DFT results

With r²SCAN+U, we obtain for Ni2Mn3Cr(PO4)6 (P1) an energy above hull (E_hull) of 30 meV/atom and a crystal density of 3.62 g/cm³.